DFT results

Task: estimate the r²SCAN+U result for Sc₂AlMoO₆ [R3].
Answer: u_rms,∥c(Sc, 298 K) 0.065 angstrom, Sc RMS displacement ⊥ c at 298 K 0.061 angstrom, u_rms,∥c(Al, 298 K) 0.063 angstrom, Al RMS displacement ⊥ c at 298 K 0.060 angstrom, u_rms,∥c(Mo, 298 K) 0.055 angstrom and Mo RMS displacement ⊥ c at 298 K 0.052 angstrom

Task: estimate the r2SCAN result for monoclinic Li₂SnO₃.
Answer: electron m* (∥ b) 0.43 mₑ, effective electron mass in the a direction 0.43 mₑ and effective electron mass along c* 0.53 mₑ

Task: estimate the r2SCAN result for MgMoRu₂ [P4/mmm].
Answer: small-sphere absorption in water over the 400–700 nm range 8.1 μm²/μm³ and small-sphere absorption in water over the 700–1350 nm range 2.9 μm²/μm³

Task: estimate the r2SCAN result for Sc₃IrCu₂Al₃ [P6̄2m].
Answer: total DOS at the Fermi energy calculated with SOC 0.75 per eV per atom and cohesive energy including spin-orbit coupling 4.75 eV per atom

Q: What does r2SCAN give for P₂Se₂O₉ [Cc]?
A: The elastic constant C46 is 5.0 GPa.

Task: estimate the r2SCAN result for Ag₃F₈ [P2₁/c] (at 300 kelvin).
Answer: lattice heat conductivity 1.3 W m-1 K-1, isotopically pure lattice thermal conductivity 1.3 W m-1 K-1, lattice thermal conductivity at a grain size of 100 nm 1.2 W m-1 K-1, thermal diffusivity of the lattice 0.51 mm²/s, volumetric heat capacity at constant volume 2.61 MJ/(m³ K) and heat-capacity-weighted anharmonic linewidth-to-frequency ratio in percent 4.2

Q: What does r²SCAN+rVV10 give for Ti₂CoNiSi₂ [R3m] (remark: doubtful: the average over energy may be far from the value at the Fermi level itself, and can even change the other way)?
A: The DOS near EF (about ±0.2 eV) is 0.601 states/eV per atom.

Q: What does TASK give for the (10-10) surface of YScN2 [R-3m] (6.7 Å film)?
A: The surface IP is 1.94 eV.